Simulation summary

[r²SCAN] ZrSc (space group #59): real part of the dielectric constant at a wavelength of 633 nm = 0.61, imaginary part of the relative permittivity at 633 nm = 24